crystal  space group  functional  real part ε_1 of the complex permittivity for 633 nm light  imaginary dielectric function ε_2(633 nm)
Ti6P2N  #12  r²SCAN  2.4  23
ScZr2Cu  #99  r²SCAN  -5.5  19
La2PdZn4Ga3  #115  r²SCAN  -4.5  22
YMgPd6  #123  r²SCAN  4.5  16
Sr2Pt6GaB  #166  r²SCAN  -2.8  23
TaPd9Sn2  #123  r²SCAN  -3.0  35
Th6PdSb2  P-62m  r²SCAN+rVV10  -14  23
Mg3AuGa  #12  r²SCAN  -12  20
La5Ir2Ge  #140  r²SCAN  0.78  20
Y4ScS7  #8  r²SCAN  4.6  0.91
Ba8PtAu4  #166  r²SCAN  -6.7  7.7
ordered Mg0.5Zn0.5Al7  #38  r²SCAN  -60  18
Y2IrPt3Ga4  P-4m2  r²SCAN  -1.9  14
La2Ni3CuSb4  #115  r²SCAN  2.3  19
ScPdCuZn  #216  r²SCAN  -7.2  3.7
Zr6Ru5Zn  #71  r²SCAN  4.6  23